Calculations on RbInTeSe (Imm2) with HSE06 yield a calculated bandgap energy of 0.94 eV.
Calculations on LiRu$_2$Rh$_2$ (R$\bar{3}$m, No. 166) with linear response in PBEsol yield an electron-phonon interaction constant λ of 0.29.
Calculations on HfVN$_2$ (R3m, No. 160) with rVV10 yield an E$_{form}$ of -1.20 eV per atom.
With revPBE+D3(BJ), we obtain for BaZn (Pm-3m) a DOS near E$_F$ (about ±0.2 eV) of 0.743 states/eV per atom and a mean Fermi speed of 6.207 10⁵ m/s.
With r²SCAN, we obtain for SnSbTe (P4/nmm, No. 129) a crystallographic density D$_x$ of 6.47 g/cm^3, a cohesive energy of 2.82 eV per atom and an electronic DOS g(E$_F$) of 0.167 per eV per atom.
Calculations on potassium niobate (Amm2, No. 38) with HSE06 yield a calculated smallest direct band-gap energy E$_g$,dir of 4.36 eV.
In experiments on TiO2 (phase not stated), the band gap is 3.05 eV (above 800 K). Calculations on titanium dioxide (C2/m, No. 12) with PBEsol yield a calculated bandgap energy of 2.27 eV.
With PBEsol, we obtain for CuMgO2 (R3m, #160) a minimum optical phonon frequency ω$_{min}$ at the Γ point (imaginary modes negative) of 111.1 cm^-1.
With HSE06, we obtain for TlAlTeO$_6$ (P312, No. 149) a cell volume per atom of 11.5 Å3/atom.
With DD-r²SCANH with spin-orbit coupling, we obtain for Ba2LuPaO6 (Fm-3m) a calculated bandgap energy of 6.14 eV.
With PBEsol, we obtain for CsCl-type ZrRu (under biaxial strain of +1.5% in the (001) plane) a DOS near E$_F$ (about ±0.2 eV) of 0.311 states/eV per atom, a Drude plasma energy ħω_p averaged over directions of 4.803 eV, a basal-plane Drude plasma energy ħω_p of 4.773 eV, a Drude plasma energy ħω_p along the c axis of 4.861 eV, a mean ρ$_0$ × λ over crystal directions of 16.55 10⁻¹⁶ Ω m² and an ab-plane ρ × λ of 16.71 10⁻¹⁶ Ω m².
Calculations on GdPb$_8$Ge (Cmcm, No. 63) with r²SCAN yield a crystallographic density D$_x$ of 10.61 g/cm^3, an E$_{hull}$ (compound itself excluded from the hull) of 34 meV per atom, a cohesive energy of 3.19 eV per atom and an electronic DOS g(E$_F$) of 0.51 per eV per atom.
With PET-OMAD-S (machine-learned potential), we obtain for Rb$_3$VO$_8$ (I$\bar{4}$2m, No. 121) a G$_H$ of 14.95 GPa, an E$_{VRH}$ of 39.07 GPa, an elastic stiffness coefficient c$_{11}$ of 75.48 GPa, an elastic stiffness coefficient c$_{12}$ of 21.84 GPa, an elastic stiffness coefficient c$_{13}$ of 18.11 GPa and an elastic stiffness coefficient c$_{33}$ of 45.37 GPa.
With PBEsol, we obtain for the (100) surface of LiSbTe2 (P-421m) (7.3 Å film) a mean nearest-neighbour distance of 2.743 Å, a separation of the film's two opposite outermost atomic planes of 6.679 Å and a minimum interatomic distance of 2.693 Å.
Calculations on RbCoI$_3$ (Pm$\bar{3}$m, No. 221) with r²SCAN+rVV10 yield a largest atomic magnetic moment of 2.40 μB and a magnetization of 0.00 T.
Calculations on a two-dimensional structure of cobalt ditelluride (bilayer, parallel stacking, Te above subsurface Te) with LDA yield a DOS near E$_F$ (about ±0.2 eV) of 0.529 states/eV per atom and an adhesion energy between the two layers of 0.657 J/m^2.